DFT results

* Cs3NaCu2Cl6 [P-3m1]: r²SCAN+rVV10 ab-plane effective electron mass 0.59 m0, electron effective mass me* along the c direction 0.68 m0
* C26H22N6 [P-1]: r²SCAN+rVV10 electron mass 12° off the a-axis 4.5 m0, electron effective mass at 24° from [01−1] 22 m0, electron effective mass at 7° from [111] 48 m0